{"formula": "orthorhombic Pb2TiO6", "sg": "Pbcn", "xc": "r2SCAN+rVV10", "remark": "no self-trapped carrier was found", "self-trapping energy EST for electrons [eV]": 0.00}
{"formula": "Bi2Sb2F15", "sg": "P1", "xc": "r2SCAN+rVV10", "self-trapping energy EST for electrons [eV]": 1.87, "self-trapped electron level depth [eV]": 3.59, "electron self-trapping energy at a metal or metalloid site [eV]": 1.87}